Simulation summary

[LDA] W2IrRu [I4/mmm]: cell volume (Z = 2) = 115.9 Å³
[r2SCAN+rVV10] Eu2O(OH)2 [P-3m1]: cell volume V = 94.08 Å³, number of formula units Z = 1
[PET-OMat-S (machine-learned potential)] CuTiSn [P6_3mc]: volume of the unit cell = 102.9 Å³, number of formula units Z = 2, volume per atom = 17.15 Å³
[PET-OMat-S (machine-learned potential)] IrCoNi2Al4 [Amm2]: cell volume V = 198.7 Å³, number of atoms in the cell = 16
[SevenNet-l3i5 (machine-learned potential)] Ta4NiCo [I422]: unit cell volume = 187.8 Å³, number of formula units Z = 2
[PET-OMat-S+D3(BJ) (machine-learned potential)] epsilon-InSe: conventional cell volume = 234.3 Å³, number of formula units Z = 4, volume per atom = 29.29 Å³
[PBEsol] BeAg2SnTe4 [Ama2]: unit cell volume = 945.8 Å³, number of atoms in the cell = 32
[SCAN+rVV10] CdTe [I4/mmm]: cell volume = 253.7 Å³, number of atoms in the cell = 8, volume per atom = 31.71 Å³